Formula	Case	Functional	net cell magnetic moment change ΔM for one added Cl atom [μB]
δ′-NbN	interstitial chlorine atom	r²SCAN	0.00